Computed values

Calculations on cubic Au4In7Pd [P-43m] with SevenNet-0 (machine-learned potential) yield a conventional cell volume of 287.5 Å³ and a number of atoms in the cell of 12.
With r²SCAN+rVV10, we obtain for hexagonal Ce2O3 a cell volume of 77.65 Å³ and a number of formula units Z of 1.
Calculations on tetragonal Hf2PtH2 [I4/mmm] with r2SCAN meta-GGA yield a conventional cell volume (10 atoms) of 125.4 Å³.
With DFT (PBEsol), we obtain for tetragonal VBPO [P4/nmm] a volume of the unit cell of 93.61 Å³, a number of formula units Z of 2 and a volume per atom of 11.70 Å³.
With DFT (PBEsol), we obtain for cubic CrIr3 [Pm-3m] a cell volume V (4 atoms) of 53.87 Å³.
Calculations on LuRuIrSn [F-43m] with r2SCAN meta-GGA yield a cell volume of 275.5 Å³ and a number of formula units Z of 4.
Calculations on C4H9NO3 [P212121] with r²SCAN+rVV10 yield a unit cell volume of 553.5 Å³, a number of formula units Z of 4 and a volume per atom of 8.140 Å³.
Calculations on rock-salt SnS [Fm-3m] with MACE-MPA-0 (machine-learned potential) yield a unit cell volume of 201.1 Å³ and a number of formula units Z of 4.
With DFT (PBE), we obtain for trigonal CdHgSe2 [P3m1] a cell volume of 121.5 Å³ and a number of atoms in the cell of 4.
Calculations on Pd2Ni2GeSi [P-6m2] with PET-OMat-S (machine-learned potential) yield a unit-cell volume of 79.99 Å³ and a number of formula units Z of 1.
With r²SCAN+D4, we obtain for trigonal Sb4As2Te3 [P-3m1] a cell volume V (9 atoms) of 266.3 Å³.
With MACE-MPA-0 (machine-learned potential), we obtain for tetragonal SrLaRu2Sn2 [P4mm] a unit-cell volume of 155.5 Å³, a number of atoms in the cell of 6 and a volume per atom of 25.91 Å³.